When SnMnLi2S4 (Pc) is calculated with r2SCAN meta-GGA, the field gradient Vzz (Mn) is -0.79 ×10²¹ V/m², the field gradient's asymmetry (Mn) is 0.27, the quadrupole coupling size (Mn) is 6.34 MHz, the highest NQR line (Mn) is 1.88 MHz, the field gradient Vzz (Sn) is 0.84 ×10²¹ V/m² and the field gradient's asymmetry (Sn) is 0.59.
When Fe2MnTa3 (Cmmm) is calculated with r2SCAN meta-GGA, the field gradient Vzz (Mn) is 0.48 ×10²¹ V/m², the field gradient's asymmetry (Mn) is 0.06, the quadrupole coupling size (Mn) is 3.79 MHz and the highest NQR line (Mn) is 1.14 MHz.
We ran r2SCAN meta-GGA on InY3B (Pm-3m) and found that its field gradient Vzz (Y) is -19.5 ×10²¹ V/m², its field gradient's asymmetry (Y) is 0.00, its field gradient Vzz (In) is 0.00 ×10²¹ V/m² and its field gradient Vzz (B) is 0.00 ×10²¹ V/m².
We ran r2SCAN+rVV10 on ZnMgCs2Cl6 (R-3m) and found that its field gradient Vzz (Zn) is -0.028 ×10²¹ V/m², its field gradient's asymmetry (Zn) is 0.00, its quadrupole coupling size (Zn) is 0.084 MHz and its highest NQR line (Zn) is 0.025 MHz.
When SnTa4GeC2 (P-6m2) is calculated with r2SCAN meta-GGA, the field gradient Vzz (C) is -0.03 ×10²¹ V/m².
We ran r2SCAN meta-GGA on Ta2AcCsO7 (P4/mmm) and found that its field gradient Vzz (Cs) is 2.31 ×10²¹ V/m², its field gradient's asymmetry (Cs) is 0.00, its quadrupole coupling size (Cs) is 0.192 MHz, its highest NQR line (Cs) is 0.041 MHz, its field gradient Vzz (Ac) is 7.54 ×10²¹ V/m² and its field gradient's asymmetry (Ac) is 0.00.
We ran r2SCAN+U on VLi2SiO5 (P4/nmm) and found that its field gradient Vzz (Li) is 0.28 ×10²¹ V/m², its field gradient's asymmetry (Li) is 0.01, its quadrupole coupling size (Li) is 0.267 MHz, its highest NQR line (Li) is 0.134 MHz, its field gradient Vzz (V) is 11.5 ×10²¹ V/m² and its field gradient's asymmetry (V) is 0.00.
We ran r2SCAN meta-GGA on Sn3RhY (I4mm) and found that its field gradient Vzz (Y) is -0.07 ×10²¹ V/m², its field gradient's asymmetry (Y) is 0.00, its field gradient Vzz (Rh) is -2.92 ×10²¹ V/m² and its field gradient's asymmetry (Rh) is 0.00.
When Pt7Ni2LaCa2 (R-3m) is calculated with r2SCAN meta-GGA, the field gradient Vzz (Ca) is 0.16 ×10²¹ V/m², the field gradient's asymmetry (Ca) is 0.00, the quadrupole coupling size (Ca) is 0.160 MHz, the highest NQR line (Ca) is 0.034 MHz, the field gradient Vzz (La) is 8.60 ×10²¹ V/m² and the field gradient's asymmetry (La) is 0.00.
We ran r2SCAN meta-GGA on LuSc3B4O12 (P-1) and found that its field gradient Vzz (Lu) is -12.0 ×10²¹ V/m², its field gradient's asymmetry (Lu) is 0.22, its quadrupole coupling size (Lu) is 1010 MHz and its highest NQR line (Lu) is 215 MHz.
We ran r2SCAN meta-GGA on RuTaSi (P-62m) and found that its field gradient Vzz (Ta) is -8.69 ×10²¹ V/m², its field gradient's asymmetry (Ta) is 0.41, its quadrupole coupling size (Ta) is 666 MHz, its highest NQR line (Ta) is 140 MHz, its field gradient Vzz (Ru) is -2.81 ×10²¹ V/m² and its field gradient's asymmetry (Ru) is 0.29.
When ZnCdMg14O16 (Pmmm) is calculated with r2SCAN meta-GGA, the field gradient Vzz (Cd) is -7.79 ×10²¹ V/m², the field gradient's asymmetry (Cd) is 0.09, the field gradient Vzz (Zn) is -5.19 ×10²¹ V/m², the field gradient's asymmetry (Zn) is 0.45, the quadrupole coupling size (Zn) is 15.3 MHz and the highest NQR line (Zn) is 4.43 MHz.
We ran r2SCAN meta-GGA on Pt3Si (I4/mcm) and found that its field gradient Vzz (Si) is -3.46 ×10²¹ V/m² and its field gradient's asymmetry (Si) is 0.00.
When La6CoIn2N (P-1) is calculated with r2SCAN meta-GGA, the field gradient Vzz (Co) is -17.1 ×10²¹ V/m², the field gradient's asymmetry (Co) is 0.01, the quadrupole coupling size (Co) is 174 MHz, the highest NQR line (Co) is 37.3 MHz, the field gradient Vzz (In) is 0.99 ×10²¹ V/m² and the field gradient's asymmetry (In) is 0.85.
When Pd6Ca2As3 (P-62m) is calculated with r2SCAN meta-GGA, the field gradient Vzz (Ca) is 1.28 ×10²¹ V/m², the field gradient's asymmetry (Ca) is 0.00, the quadrupole coupling size (Ca) is 1.27 MHz, the highest NQR line (Ca) is 0.271 MHz, the field gradient Vzz (As) is 1.83 ×10²¹ V/m² and the field gradient's asymmetry (As) is 0.81.
We ran r2SCAN meta-GGA on In2Ca6O (Fm-3m) and found that its field gradient Vzz (Ca) is -0.24 ×10²¹ V/m², its field gradient's asymmetry (Ca) is 0.00, its quadrupole coupling size (Ca) is 0.241 MHz, its highest NQR line (Ca) is 0.052 MHz, its field gradient Vzz (In) is 0.00 ×10²¹ V/m² and its field gradient Vzz (O) is 0.00 ×10²¹ V/m².